SrPtZnAl (R3m, No. 160) was studied in DFT-r2SCAN, where its strontium electric field gradient (Vzz) equals -9.17 ×10²¹ V/m², its Sr-site field-gradient asymmetry parameter equals 0.00, its Sr NQCC (absolute value) equals 67.7 MHz, its position of the highest-frequency peak in the strontium NQR spectrum equals 11.3 MHz, its zinc electric field gradient (Vzz) equals 9.46 ×10²¹ V/m² and its Zn-site field-gradient asymmetry parameter equals 0.00.

Within DFT-r2SCAN, the (10-11) surface of SrRhTeO6 (P312) (ending in O over O and Te, from the bulk band edges) is found to have a conduction band minimum below the vacuum level of 5.64 eV.

Within r²SCAN+rVV10, GdScS2I2 (Pmm2, No. 25) is found to have an average volume per atom of 32.3 Å³ per atom.

Within DFT-r2SCAN, AuCu3-type UGe3 is found to have an avg. Bader charge (U) of 1.36 e and an avg. Bader charge (Ge) of -0.45 e.

Mg4PdZn2 (R-3m) was studied in BEEF-vdW, where its ΔEf equals -0.24 eV/atom.

Within BLYP, cubic Mg2Ge is found to have a calculated Eg of 0.47 eV. When Mg2Ge (Fm-3m) is measured, the band gap is 0.57 eV (CaF2 type, indirect, optical).

Within HSE06+D3(BJ), ordered AlI0.5Br0.5 (C2/m, No. 12) is found to have a calculated Eg of 1.00 eV.

Within DFT-HSE06, a chemically disordered alloy of Sr0.167Ba1.833Ti6O13 (C2/m, No. 12) is found to have a calculated Eg of 1.38 eV.